We ran PBEsol on Y2AgSn (Fm-3m) and found that its electronic DOS in a window of about ±0.2 eV centered on the Fermi energy is 0.978 states/eV per atom, its mean Fermi velocity ⟨vF⟩ is 2.358 10⁵ m/s, its G_VRH is 26.71 GPa, its Hill Young's modulus EH is 71.49 GPa, its elastic stiffness constant C11 is 91.81 GPa and its elastic stiffness constant C12 is 64.65 GPa.

When C14H20MnN2O10 (P-1) is calculated with r²SCAN+rVV10, the local magnetic moment on Mn is 4.23 μ_B.